Simulation summary

Crystal	Symmetry	System	Theory	Average sphere-integrated spin moment magnitude per Co atom [Bohr magnetons]	Average sphere-integrated spin moment magnitude per Ni atom [Bohr magnetons]
Co$_{0.75}$Ni$_{0.25}$TiO$_{3}$	R-3	random substitutional alloy	r2SCAN+U	2.58	1.70